{"compound": "indium monosulfide (InS)", "space_group": "#12", "system": "freestanding sheet, layer number N = 1", "method": "PBEsol+D3", "energy of cleavage [J/m^2]": 0.6}
{"compound": "tantalum disulfide (TaS2)", "space_group": "#166", "system": "freestanding sheet, layer count 4", "method": "PBE+D3(BJ)", "energy of cleavage [J/m^2]": 0.6}
{"compound": "SnSSe", "space_group": "#156", "system": "freestanding sheet, layer number N = 1", "method": "PBE+D3(BJ)", "energy of cleavage [J/m^2]": 0.3}
{"compound": "Bi3SbTe6", "space_group": "#6", "system": "freestanding sheet, layer number N = 1", "method": "MACE-MPA-0+D3(BJ) (machine-learned potential)", "energy of cleavage [J/m^2]": 0.5}
{"compound": "Sn2PtS4Se2", "space_group": "C2/m", "system": "sheet, 2 layers", "method": "SevenNet-l3i5+D3(BJ) (machine-learned potential)", "energy of cleavage [J/m^2]": 0.4}
{"compound": "GaTe", "space_group": "R3m", "system": "sheet, 3 layers", "method": "PBE+D3(BJ)", "energy of cleavage [J/m^2]": 0.3}
{"compound": "boron nitride (BN)", "space_group": "#187", "system": "freestanding sheet, layer count 5", "method": "DFT-LDA", "energy of cleavage [J/m^2]": 0.2}
{"compound": "Sb2SeTe2", "space_group": "R3m", "system": "sheet, 1 layer", "method": "PBE+D3(BJ)", "energy of cleavage [J/m^2]": 0.5}